Simulation summary

With r²SCAN+U, we obtain for MgMn2(PO4)2 [P-1] (at 600 K) a force from third-order IFCs as % of that from second-order IFCs at classical thermal displacements of 19, a Γ_4ph as a percentage of Γ_total for heat-carrying phonons of 15 and a percentage of lattice thermal conductivity from wave-like tunnelling of 23. With r²SCAN, we obtain for orthorhombic Be1 Cd1 Se2 [No. 33] (calculated at 300 K) a force from third-order IFCs as % of that from second-order IFCs at classical thermal displacements of 20, a Γ_4ph as a percentage of Γ_total for heat-carrying phonons of 10 and a percentage of lattice thermal conductivity from wave-like tunnelling of 2.